Within MACE-MPA-0+D3(BJ) (machine-learned potential), ordered Sn0.5Ge0.5As (Cm, monoclinic) is found to have a volume of the conventional unit cell of 609.2 Å³ and a number of atoms in the cell of 24. Within PBE0, Zn2ScNO2 (Cmc21, orthorhombic) is found to have a cell volume of 300.5 Å³ and a number of formula units Z of 4. Within r2SCAN, V2P (divanadium phosphide) (Amm2, orthorhombic) is found to have a cell volume V (66 atoms) of 828.3 Å³. Th2CoC (Cmcm) was studied in r2SCAN, where its conventional cell volume equals 316.2 Å³ and its number of formula units Z equals 4. ordered InP0.8Sb0.2 (Imm2, orthorhombic) was studied in MACE-MPA-0 (machine-learned potential), where its unit cell volume equals 564.6 Å³ and its number of atoms in the cell equals 20. WNiB2 (P21/m) was studied in r2SCAN, where its unit-cell volume equals 75.52 Å³ and its number of atoms in the cell equals 8. Within r2SCAN, W2Be2Si (I4/mmm, tetragonal) is found to have a cell volume V of 126.8 Å³ and a number of atoms in the cell of 10. Within r2SCAN, Ge2HfZrO6 (P4mm, tetragonal) is found to have a unit-cell volume (10 atoms) of 138.0 Å³. Within r2SCAN, Fe2MoGa (Fm-3m) is found to have a unit cell volume of 209.3 Å³ and a number of atoms in the cell of 16. MoW3Te8 (P-1, triclinic) was studied in r²SCAN+D3(BJ), where its cell volume V equals 624.9 Å³ and its number of formula units Z equals 2. MgZnBiSbN4 (I-4m2) was studied in PBE+D3(BJ), where its unit-cell volume equals 197.8 Å³ and its number of formula units Z equals 2. Within r2SCAN, PbSnSTe (Pmmn, orthorhombic) is found to have a conventional cell volume of 236.0 Å³, a number of atoms in the cell of 8 and a volume per atom of 29.50 Å³. Within r2SCAN, MgZrIrMn (F-43m) is found to have a conventional cell volume of 273.1 Å³, a number of formula units Z of 4 and a volume per atom of 17.07 Å³. Within r2SCAN, melilite-type strontium magnesium disilicate is found to have a volume of the conventional unit cell (Z = 2) of 332.2 Å³. Within MS2, zircon-type yttrium chromate(V) is found to have a conventional cell volume of 316.8 Å³ and a number of formula units Z of 4. Within rVV10, AuI (gold(I) iodide) (C2/m, monoclinic) is found to have a volume of the conventional unit cell of 282.6 Å³ and a number of formula units Z of 4.